* CdCrPt2 (space group P4/mmm): BEEF-vdW cell volume (Z = 1) 65.02 Å³
* Ag2CdSnTe4 (space group I-4): r²SCAN+rVV10 cell volume 533.1 Å³, number of atoms in the cell 16
* In4Ga2Te3Se3 (space group Cm): PET-OMat-S+D3(BJ) (machine-learned potential) cell volume 728.7 Å³, number of atoms in the cell 24
* covellite CuS (space group P63/mmc): GGA-PBEsol cell volume (12 atoms) 196.3 Å³, volume per atom 16.36 Å³
* Nb4Rh (space group I4/m): HSE06 cell volume (Z = 2) 169.0 Å³
* Br6K2LuRb (space group R3): vdW-DF2 cell volume (hexagonal axes, 30 atoms) 1216 Å³, volume per atom 40.52 Å³
* Ag2BaO2 (space group I4_1/amd): r²SCAN cell volume (Z = 4) 370.9 Å³
* Cs2Li2CeO4 (space group C2/m): r²SCAN cell volume 300.4 Å³, number of atoms in the cell 18
* SrHSeBr (space group C2/m): optB86b-vdW cell volume 466.1 Å³, number of formula units Z 4
* GeO4Sn (space group I-4m2): r²SCAN cell volume 143.9 Å³, number of formula units Z 2, volume per atom 11.99 Å³
* HfN2Ti (space group P-6m2): PW91 cell volume 42.82 Å³, number of atoms in the cell 4
* H6Ta2Y (space group I4/mmm): GGA-PBEsol cell volume (18 atoms) 154.3 Å³, volume per atom 8.570 Å³
* AuCoNa2O4 (space group Cm): CHGNet 0.3.0+D3(BJ) (machine-learned potential) (remark: doubtful: it relaxed to a cell whose proportions differ from the given one's by over 8%) cell volume 214.0 Å³, number of atoms in the cell 16, volume per atom 13.37 Å³
* WIr2Co (space group Ama2): GGA-PBEsol cell volume 214.5 Å³, number of atoms in the cell 16, volume per atom 13.40 Å³
* GeSeSn4Te4 (space group R3m): PW91 cell volume (hexagonal axes) 945.0 Å³, number of formula units Z 3, volume per atom 31.50 Å³
* Fe2Mn2O5 (space group C2/m): r²SCAN cell volume (36 atoms) 391.7 Å³, volume per atom 10.88 Å³
* Br6Mg2Mn (space group R-3): r²SCAN+rVV10 cell volume (hexagonal axes, 27 atoms) 715.4 Å³
* Ge2Sc5Te2 (space group Cmce): GGA-PBEsol cell volume (36 atoms) 757.1 Å³
* Zr4Te3Se (space group Pm): HSE06 cell volume 186.2 Å³, number of atoms in the cell 8, volume per atom 23.27 Å³
* L12 MnPt3: r²SCAN+rVV10 cell volume 59.41 Å³, number of atoms in the cell 4
* Zr3Co4Si4 (space group I4/mmm): r²SCAN cell volume 311.5 Å³, number of atoms in the cell 22, volume per atom 14.16 Å³
* KNbO6Sc2 (space group C2/m): GGA-PBEsol cell volume (40 atoms) 495.0 Å³, volume per atom 12.37 Å³
* BrCl3Li4 (space group C2/m): GGA-PBEsol cell volume (16 atoms) 274.0 Å³, volume per atom 17.12 Å³
* Ta7Te4 (space group I-4m2): GGA-PBE cell volume (22 atoms) 600.6 Å³
* MgSnN2 (space group I-42d): MACE-MPA-0+D3(BJ) (machine-learned potential) cell volume (Z = 4) 225.6 Å³, volume per atom 14.10 Å³
* AlLa2O6Sc (space group P4/mmm): MACE-MPA-0 (machine-learned potential) cell volume (10 atoms) 122.9 Å³, volume per atom 12.29 Å³
* Ba2GaSe4 (space group P21/c): vdW-DF2 cell volume (56 atoms) 1896 Å³
* layered LiCoO2 (space group R-3m): r²SCANh cell volume (hexagonal axes, Z = 3) 94.44 Å³
* CaO2Zn (space group P-6m2): rigid-ion Morse (force field) cell volume (Z = 1) 57.50 Å³
* CoNi2Si6 (space group Immm): LDA cell volume (18 atoms) 222.8 Å³
* Br3Cs2K5O2 (space group I4/mmm): r²SCAN+rVV10 cell volume 753.1 Å³, number of atoms in the cell 24
* As4Br3ISe4 (space group Cm): r²SCAN+D3(BJ) cell volume 664.1 Å³, number of atoms in the cell 24, volume per atom 27.67 Å³